| Formula | Space group | Case | Theory | Result |
|---|---|---|---|---|
| ThSe2 | Pnma | - | rev-vdW-DF2 | magnetic moment 0.00 Bohr magnetons per atom |
| K4Ru2TaNbO12 | P4/mmm | - | r2SCAN+rVV10 | ρ_calc 5.65 g/cc; cohesive energy per atom 5.50 eV/atom; DOS at EF 0.07 per eV per atom |
| BaB4O7 | R-3 | gap: G0W0 | the Bethe-Salpeter equation (on r2SCAN's bands, from G0W0's gap) | theoretical first bright exciton energy (based on the G0W0 gap) 7.17 eV |
| NaScP2S6 | Fdd2 | - | r²SCAN | ρ_calc 2.11 g/cc; energy relative to competing phases -48 meV atom⁻¹; cohesive energy per atom 3.98 eV/atom |